DFT results

## strontium ruthenium sulfide SrRuS3 [Pnma]
PBEsol results
cell volume per atom: 19.1 Å³/atom

## Ta5Ru [C2/m]
r2SCAN results
ruthenium electric field gradient (V_zz): 7.78 ×10²¹ V/m²
electric field gradient asymmetry η at the ruthenium nucleus: 0.49
magnitude of the Ru quadrupole coupling constant: 86.5 MHz
maximum ruthenium nuclear quadrupole resonance (NQR) frequency: 24.9 MHz